DFT results

Q: What does HSE12 give for L10 RhV?
A: The lowest q = 0 optical phonon frequency ν_opt (minus sign if imaginary) is 188.9 cm⁻¹.